First-principles data

According to PET-OMAD-S (machine-learned potential), rhombohedral GaBSb2 (space group R3m) has a cell volume (hexagonal axes, 12 atoms) of 273.1 Å³.
According to HSE06+D3(BJ), orthorhombic C2H6Br5SeTa (space group Cmc21) has a cell volume (60 atoms) of 1152 Å³.
According to HSE, monoclinic InAl3P2Sb2 (space group Cm) has a cell volume (16 atoms) of 413.6 Å³.
According to r²SCAN+rVV10, rhombohedral Bi2SnSe4 (space group R3m) has a cell volume (hexagonal axes) of 603.8 Å³, a number of atoms in the cell of 21 and a volume per atom of 28.75 Å³.